Computed values

r2SCAN meta-GGA predicts that LaCo₂Ge₂ (1 0 3) (I4/mmm, tetragonal) has a work function φ of 3.9 eV.
r2SCAN+rVV10 predicts that a neutral B vacancy in Hg3(BO3)2 (R-3c) (B-rich) has an unrelaxed defect formation energy of 10.69 eV and a change in total magnetic moment of 1 Bohr magnetons.